DFT results

Task: estimate the a learned potential, harmonic, at constant volume, on a structure that the potential relaxed and DFT didn't result for Sc3Mg2In [P-3m1] (element: Mg).
Answer: MLIP harmonic CV(298 K) 139.8 J/(mol K)

Task: estimate the PET-MAD, harmonic, at constant volume, on a structure that the potential relaxed and DFT didn't result for LiTaH4 [P4/mmm] (element: H).
Answer: MLIP harmonic CV(298 K) 57.6 J/(mol K)

Task: estimate the a learned potential, harmonic, at constant volume, on a structure that the potential relaxed and DFT didn't result for AgFeOBr2 [P2_1/c].
Answer: MLIP harmonic CV(298 K) 112.5 J/(mol K)

Q: What does PET-MAD, harmonic, at constant volume, on a structure that the potential relaxed and DFT didn't give for PbThSe [P4/nmm]?
A: The MLIP harmonic CV(298 K) is 73.2 J/(mol K).

Task: estimate the a learned potential, harmonic, at constant volume, on a structure that the potential relaxed and DFT didn't result for CsLiHgCl4 [I-4].
Answer: MLIP harmonic CV(298 K) 164.5 J/(mol K)

Q: What does a learned potential, harmonic, at constant volume, on a structure that the potential relaxed and DFT didn't give for potassium gallium disulfide (KGaS2) [C2/c]?
A: The MLIP harmonic CV(298 K) is 90.8 J/(mol K).

Task: estimate the a learned potential, harmonic, at constant volume, on a structure that the potential relaxed and DFT didn't result for CsTc2As2 [I4/mmm].
Answer: MLIP harmonic CV(298 K) 117.5 J/(mol K)

Task: estimate the a learned potential, harmonic, at constant volume, on a structure that the potential relaxed and DFT didn't result for BaPt2Al2 [I4/mmm].
Answer: MLIP harmonic CV(298 K) 117.0 J/(mol K)

Q: What does a learned potential, harmonic, at constant volume, on a structure that the potential relaxed and DFT didn't give for Mo7O(P2O7)6 [P1]?
A: The MLIP harmonic CV(298 K) is 973 J/(mol K).

Task: estimate the a learned potential, harmonic, at constant volume, on a structure that the potential relaxed and DFT didn't result for La2BeO4 [P2_1/c].
Answer: MLIP harmonic CV(298 K) 132.3 J/(mol K)

Task: estimate the a learned potential, harmonic, at constant volume, on a structure that the potential relaxed and DFT didn't result for HfIrSi [P-62m].
Answer: MLIP harmonic CV(298 K) 67.5 J/(mol K)

Q: What does a learned potential, harmonic, at constant volume, on a structure that the potential relaxed and DFT didn't give for CaAu2Ge2 [I4/mmm] (element: Ca)?
A: The MLIP harmonic CV(298 K) is 120.5 J/(mol K).

Task: estimate the a learned potential, harmonic, at constant volume, on a structure that the potential relaxed and DFT didn't result for Li2HfWO6 [R3].
Answer: MLIP harmonic CV(298 K) 187 J/(mol K)

Q: What does PET-MAD, harmonic, at constant volume, on a structure that the potential relaxed and DFT didn't give for BaNb3O6 [P-62m]?
A: The MLIP harmonic CV(298 K) is 193 J/(mol K).

Task: estimate the PET-MAD, harmonic, at constant volume, on a structure that the potential relaxed and DFT didn't result for KNbW2Se6 [P-62m].
Answer: MLIP harmonic CV(298 K) 233 J/(mol K)

Q: What does a learned potential, harmonic, at constant volume, on a structure that the potential relaxed and DFT didn't give for Pb2SnF6 [P2/c]?
A: The MLIP harmonic CV(298 K) is 208.8 J/(mol K).

Q: What does a learned potential, harmonic, at constant volume, on a structure that the potential relaxed and DFT didn't give for GaSi2P [R3m]?
A: The MLIP harmonic CV(298 K) is 82.0 J/(mol K).

Q: What does a learned potential, harmonic, at constant volume, on a structure that the potential relaxed and DFT didn't give for Na2LiPS4 [I-42m]?
A: The MLIP harmonic CV(298 K) is 173.6 J/(mol K).

Task: estimate the a learned potential, harmonic, at constant volume, on a structure that the potential relaxed and DFT didn't result for CsErCdTe3 [Cmcm] (element: Cs).
Answer: MLIP harmonic CV(298 K) 147.0 J/(mol K)

Q: What does a learned potential, harmonic, at constant volume, on a structure that the potential relaxed and DFT didn't give for Sr4Sn3VO12 [P21]?
A: The MLIP harmonic CV(298 K) is 396 J/(mol K).

Q: What does PET-OMAD, harmonic, at constant volume, on a structure that the potential relaxed and DFT didn't give for ordered YSn0.75Si0.25 [Amm2]?
A: The MLIP harmonic CV(298 K) is 47.8 J/(mol K).

Q: What does a learned potential, harmonic, at constant volume, on a structure that the potential relaxed and DFT didn't give for Te4O11F2 [C2]?
A: The MLIP harmonic CV(298 K) is 296 J/(mol K).

Task: estimate the a learned potential, harmonic, at constant volume, on a structure that the potential relaxed and DFT didn't result for Na2Mn5Ge2O10 [C2].
Answer: MLIP harmonic CV(298 K) 370 J/(mol K)

Q: What does PET-MAD, harmonic, at constant volume, on a structure that the potential relaxed and DFT didn't give for ThBiPo [P4/nmm]?
A: The MLIP harmonic CV(298 K) is 73.8 J/(mol K).

Task: estimate the a learned potential, harmonic, at constant volume, on a structure that the potential relaxed and DFT didn't result for Cs2RbI3 [C2/m].
Answer: MLIP harmonic CV(298 K) 148.8 J/(mol K)

Q: What does PET-MAD, harmonic, at constant volume, on a structure that the potential relaxed and DFT didn't give for Li2TlPb [Fm-3m]?
A: The MLIP harmonic CV(298 K) is 93.6 J/(mol K).

Q: What does a learned potential, harmonic, at constant volume, on a structure that the potential relaxed and DFT didn't give for SrS3O10 [P1]?
A: The MLIP harmonic CV(298 K) is 220 J/(mol K).

Q: What does PET-OMat, harmonic, at constant volume, on a structure that the potential relaxed and DFT didn't give for Na2NiIrH6 [Fm-3m] (element: H)?
A: The MLIP harmonic CV(298 K) is 140 J/(mol K).

Q: What does PET-MAD, harmonic, at constant volume, on a structure that the potential relaxed and DFT didn't give for CuSnTaS5 [P2_1/m]?
A: The MLIP harmonic CV(298 K) is 180.8 J/(mol K).

Q: What does a learned potential, harmonic, at constant volume, on a structure that the potential relaxed and DFT didn't give for γ-ZrH [P42/mmc] (element: H)?
A: The MLIP harmonic CV(298 K) is 25.8 J/(mol K).

Task: estimate the a learned potential, harmonic, at constant volume, on a structure that the potential relaxed and DFT didn't result for TiTcRuSb [F-43m] (element: Sb).
Answer: MLIP harmonic CV(298 K) 92.0 J/(mol K)

Task: estimate the a learned potential, harmonic, at constant volume, on a structure that the potential relaxed and DFT didn't result for sodium bismuth disulfide (NaBiS2) [R-3m].
Answer: MLIP harmonic CV(298 K) 94.8 J/(mol K)